Computed values

M'-LuTaO4 in P2/c | r2SCAN meta-GGA | electron Frohlich coupling 3.74 | electron polaron binding 263 meV | electron polaron mass 5.3 m_e | hole Frohlich coupling 4.00 | hole polaron binding 282 meV | hole polaron mass 6.9 m_e
NaBaScSi<sub>2</sub>O<sub>7</sub> in P2<sub>1</sub>/m | r2SCAN meta-GGA | electron Frohlich coupling 3.60 | electron polaron binding 187 meV | electron polaron mass 1.3 m_e | mean longitudinal polar phonon 49 meV
Ag3AsSe4 in Pmn21 | r²SCAN+rVV10 and r²SCAN | electron Frohlich coupling 0.208 | electron polaron binding 3.2 meV | electron polaron mass 0.14 m_e | hole Frohlich coupling 0.607 | hole polaron binding 9.3 meV | hole polaron mass 1.1 m_e
ordered Mg<sub>0.25</sub>Cd<sub>0.25</sub>Zn<sub>0.5</sub>S in I-42m | r2SCAN meta-GGA | electron Frohlich coupling 0.661 | electron polaron binding 28 meV | electron polaron mass 0.24 m_e | hole Frohlich coupling 1.44 | hole polaron binding 61 meV
cadmium pyroantimonate (Cd<sub>2</sub>Sb<sub>2</sub>O<sub>7</sub>) in Fd-3m | r2SCAN meta-GGA | electron Frohlich coupling 1.23 | electron polaron binding 73 meV | electron polaron mass 0.29 m_e | mean longitudinal polar phonon 58 meV
zircon-type yttrium arsenate | r2SCAN meta-GGA | electron Frohlich coupling 2.00 | electron polaron binding 134 meV | electron polaron mass 0.71 m_e | hole Frohlich coupling 5.59 | mean longitudinal polar phonon 65 meV
MgAuF<sub>5</sub> in P-1 | r2SCAN meta-GGA | electron Frohlich coupling 7.48 | hole Frohlich coupling 6.66 | mean longitudinal polar phonon 53 meV
LiBC in P63/mmc | r2SCAN meta-GGA | electron Frohlich coupling 0.258 | electron polaron binding 21 meV | mean longitudinal polar phonon 82 meV